First-principles data

With DFT-PBEsol, we obtain for zinc-blende MgSe a unit cell volume of 209.2 Å³ and a number of atoms in the cell of 8.

With HSE06+D3, we obtain for WMoSe2S2 (#51) a conventional cell volume (12 atoms) of 213.7 Å³.

Calculations on Ag2In3 (P-3m1) with AM05 yield a volume of the conventional unit cell of 111.5 Å³ and a number of atoms in the cell of 5.

With r2SCAN+rVV10, we obtain for CuZrSbO5 (Cc) a unit cell volume of 1467 Å³, a number of formula units Z of 16 and a volume per atom of 11.46 Å³.

Calculations on InAl2As3 (#156) with revPBE+D3(BJ) yield a cell volume of 147.5 Å³ and a number of atoms in the cell of 6.

With LAK, we obtain for wurtzite-derived ZnSiN2 a cell volume V of 167.8 Å³ and a number of atoms in the cell of 16.

With MACE-MPA-0 (machine-learned potential), we obtain for BaSrCu2As2 (P-3m1) a volume of the unit cell of 145.2 Å³ and a number of formula units Z of 1.

Calculations on SrRh2Ga2 (Fddd) with DFT-PBEsol yield a conventional cell volume of 794.8 Å³ and a number of formula units Z of 8.

Calculations on Sc4TaP5 (#71) with DFT-PBEsol yield a unit cell volume (20 atoms) of 348.1 Å³ and a volume per atom of 17.40 Å³.

Calculations on PdNi2Sn4 (R-3m) with DFT-PBEsol yield a cell volume V (hexagonal axes, 21 atoms) of 394.4 Å³.

With PET-OMat-S+D3(BJ) (machine-learned potential), we obtain for C6H16CoN10O8 (#2) a cell volume of 355.6 Å³ and a number of atoms in the cell of 41.

With MACE-MPA-0 (machine-learned potential), we obtain for CaLaPdAu (#38) a unit cell volume (Z = 2) of 207.0 Å³.

With DFT-PBEsol, we obtain for ScPtCuSn (F-43m) a cell volume V of 266.6 Å³, a number of formula units Z of 4 and a volume per atom of 16.66 Å³.

With PBE+D3(BJ), we obtain for WMoTe4 (#8) a unit cell volume of 292.3 Å³ and a number of atoms in the cell of 12.

With r2SCAN+rVV10, we obtain for RbLuGeS3 (P21/m) a unit cell volume (Z = 2) of 319.8 Å³.

Calculations on OsNbO4 (#88) with DFT-r2SCAN yield a conventional cell volume (Z = 16) of 1073 Å³.

With BEEF-vdW, we obtain for beta-MoO3 a unit cell volume (Z = 4) of 226.6 Å³.

With r2SCAN+rVV10, we obtain for K3Na2In4I9 (#71) a volume of the conventional unit cell (36 atoms) of 1367 Å³.

Calculations on Cd3Hg2S2Te3 (#160) with DFT-r2SCAN yield a unit cell volume (hexagonal axes) of 937.7 Å³ and a number of atoms in the cell of 30.

With DFT-r2SCAN, we obtain for K5ReO6 (#12) a cell volume V of 396.7 Å³ and a number of atoms in the cell of 24.

With DFT-r2SCAN, we obtain for Zn2SnSiP4 (#82) a volume of the unit cell of 331.2 Å³, a number of formula units Z of 2 and a volume per atom of 20.70 Å³.

Calculations on Ca2Si (Fm-3m) with DFT-r2SCAN yield a unit-cell volume of 367.1 Å³ and a number of formula units Z of 4.

With DFT-PBEsol, we obtain for WN (#186) a cell volume V (4 atoms) of 46.38 Å³.

Calculations on Hf3Zr2N4 (C2/m) with DFT-r2SCAN yield a cell volume V of 234.7 Å³ and a number of atoms in the cell of 18.